Formula, Space group, Case, Functional, Remark, Result
Rb3NaAu2As2, Pm, -, GGA-PBEsol, -, calculated minimum direct energy gap 0.884 eV
Tl2Cr2TiSe6, C2/m, -, r2SCAN+rVV10, -, m*_DOS (electrons) 2.0 mₑ; effective DOS Nc (T = 300 K) 7.2e+19 cm^-3; energy of the next same-spin conduction band above the lowest conduction band 0.07 eV; exchange splitting between the conduction band minima of the two spin channels 0.07 eV; effective mass of holes 0.48 mₑ; DOS effective mass m*_DOS (holes) 0.79 mₑ
hafnium disulfide, Fd-3m, -, r²SCAN, -, calculated minimum direct energy gap 0.944 eV
monopotassium phosphoramidate, P21/c, electrons in the conduction band, r2SCAN + SOC, -, Seebeck coefficient at 600 K and a carrier concentration of 1e+18 cm⁻³ -509 uV/K; Seebeck coefficient at 600 K and a carrier concentration of 1e+19 cm⁻³ -313 uV/K; Seebeck coefficient at 600 K and a carrier concentration of 1e+20 cm⁻³ -136 uV/K
zinc blende indium arsenide, -, "Sc_In defect, in the growth limit that most favours this defect", r2SCAN+rVV10 with HSE06 band edges, -, formation energy with the Fermi level at midgap 1.26 eV
HoAu3Al7(0001) surface, R-3c, "top layer Ho, then 3 Al", r²SCAN, -, vacuum work function 3.67 eV
hexagonal Co(0001)/cubic C(111), -, -, r2SCAN+rVV10, -, closest atomic contact across the interface 1.98 Å
Ba2InTiS5, Cmc21, -, r2SCAN+rVV10, -, energy above the convex hull 50 meV/atom; E_coh per atom 4.82 eV per atom; calculated density 4.41 g cm⁻³
Sr2AlO3F, P4/nmm, -, r²SCAN, -, K0 118 GPa
CoPt2Cu, P4/mmm, "(110) surface, 3.8 Å film", GGA-PBEsol, -, DOS near EF (about ±0.2 eV) 1.100 states/eV per atom; spin polarization ratio near the Fermi energy -53.37 %; max. atomic spin moment ms 2.105 μ_B
Na2HfGeSe4, P2/m, -, r2SCAN + SOC, -, spin-splitting energy ΔE (VB) 0.00 meV; spin-splitting parameter α of the valence band 0.00 eV Å; conduction-band spin splitting Δc 0.00 meV; linear spin-splitting coefficient of the conduction band 0.00 eV Å
Mg5CdO6, C2/m, "Co_Mg defect, 2a site at (0, 0, 0)", r2SCAN with HSE06 band edges, -, unpaired-electron count n_unp at a net charge of +2 1; unpaired-electron count n_unp at a net charge of +1 0.00; unpaired-electron count n_unp at a net charge of 0 3; unpaired-electron count n_unp at a net charge of -1 2
CeCo2Al8, Pbam, -, r²SCAN, -, (ρλ)_max (worst transport axis) 63.1 ×10⁻¹⁶ Ω m²
PbPoMnO6, P312, "V_O× defect, 27-atom cell, μi = μi(pure element)", TM, doubtful: it includes the strain energy of another functional's geometry, E_form 1.09 eV
a-IGZO (Zn:In:Ga = 57:29:14), -, -, r2SCAN with HSE06's shift, a learned potential made the glass, refractive index at 633 nm 2.087
CmRuCu, Imma, -, r²SCAN, -, nearest-neighbour spacing d(Cu–Cu) 2.51 Å; nearest-neighbour spacing d(Ru–Ru) 2.63 Å; Cm–Ru nearest-neighbor distance 3.00 Å